| compound | symmetry | method | single-crystal elastic constant C44 [GPa] | single-crystal elastic constant C55 [GPa] | single-crystal elastic constant C66 [GPa] | single-crystal elastic constant C15 [GPa] | single-crystal elastic constant C25 [GPa] | single-crystal elastic constant C35 [GPa] |
|---|---|---|---|---|---|---|---|---|
| monoclinic As4 Ni4 V3 | #6 | DFT-r2SCAN | 80.0 | 71.6 | 71.0 | 0.4 | 0.8 | 4.6 |